[PET-MAD-S 1.6 (machine-learned potential)] monoclinic Mg6CdZnO8 in P2/m, no. 10: cell volume V (16 atoms) = 157.5 Å³
[r2SCAN] rhombohedral RhPd4 in R-3m, no. 166: unit cell volume (hexagonal axes) = 219.9 Å³, number of formula units Z = 3
[MACE-MPA-0 (machine-learned potential)] hexagonal YIr5 in P6/mmm, no. 191: unit-cell volume = 105.4 Å³, number of formula units Z = 1, volume per atom = 17.57 Å³
[vdW-DF-cx] monoclinic Bi4Sb3Te in Pm, no. 6: volume of the conventional unit cell (8 atoms) = 256.5 Å³
[SevenNet-l3i5 (machine-learned potential)] cubic Cs6TeSO8F2 in F-43m, no. 216: cell volume = 1858 Å³, number of atoms in the cell = 72, volume per atom = 25.81 Å³
[LDA] trigonal Sn2SSe2Te in P3m1, no. 156: conventional cell volume = 151.0 Å³, number of formula units Z = 1
[HSE06] ZnNi2Ga in P4/mmm (remark: doubtful: it relaxed to a cell whose proportions differ from the given one's by over 8%): cell volume V (Z = 1) = 47.75 Å³, volume per atom = 11.94 Å³
[r2SCAN] tetragonal Cu2ZnSnS4 in I-4, no. 82: volume of the conventional unit cell = 317.0 Å³, number of formula units Z = 2
[r2SCAN] tetragonal Ta2W2Co in I4/mmm, no. 139 (remark: not the ground state): unit-cell volume (10 atoms) = 158.2 Å³
[PBEsol] orthorhombic Er3Ni2Al2Si2 in Amm2, no. 38: unit-cell volume (Z = 2) = 310.0 Å³, volume per atom = 17.22 Å³
[r²SCAN+U] monoclinic CrSb3O6 in C2, no. 5: volume of the conventional unit cell = 266.0 Å³, number of atoms in the cell = 20
[MACE-MPA-0 (machine-learned potential)] tetragonal NaLaTi2O6 in P4/mmm, no. 123: unit cell volume (Z = 1) = 119.6 Å³, volume per atom = 11.96 Å³
[r2SCAN] tetragonal Zr2AgAl in I4/mmm, no. 139: unit cell volume (8 atoms) = 156.6 Å³, volume per atom = 19.58 Å³
[MACE-MPA-0 (machine-learned potential)] orthorhombic ZrTiO4 in Cmmm, no. 65: cell volume V (12 atoms) = 143.8 Å³
[PBE+D3(BJ)] tetragonal MgCdTe2 in I-42d, no. 122: cell volume V = 536.2 Å³, number of atoms in the cell = 16
[PBEsol] kyawthuite (BiSbO4): unit cell volume (Z = 4) = 313.3 Å³, volume per atom = 13.06 Å³
[r2SCAN] ScRu2Si2 in Pbcm: unit-cell volume (Z = 4) = 292.2 Å³
[r2SCAN] orthorhombic ZnF2 in Pbcn, no. 60: unit-cell volume = 136.7 Å³, number of formula units Z = 4
[MACE-MPA-0 (machine-learned potential)] La4GePTe2 in Cmmm: volume of the conventional unit cell (16 atoms) = 506.5 Å³, volume per atom = 31.66 Å³
[r²SCAN-L] orthorhombic BaCaIrAgN in Imma, no. 74: unit cell volume (Z = 4) = 450.6 Å³, volume per atom = 22.53 Å³
[SevenNet-l3i5 (machine-learned potential)] SrCl2 in I41/amd: unit cell volume = 454.7 Å³, number of atoms in the cell = 12
[r2SCAN] monoclinic FeOsSi2 in P21, no. 4: unit cell volume (8 atoms) = 99.28 Å³
[PBEsol] monoclinic Mg3Nb2O8 in C2/m, no. 12: unit cell volume (Z = 2) = 306.5 Å³
[r2SCAN] triclinic GaPS2TeSe in P1, no. 1: volume of the unit cell = 161.9 Å³, number of atoms in the cell = 6